Q: What does r2SCAN+rVV10 give for ordered MgSe₀.₆S₀.₄ (I4/mmm)?
A: The total magnetic moment per atom is 0.00 Bohr magnetons per atom.

Q: What does r2SCAN give for Zr6Si2P (P-62m)?
A: The ρλ along the worst axis is 70.5 ×10⁻¹⁶ Ω m².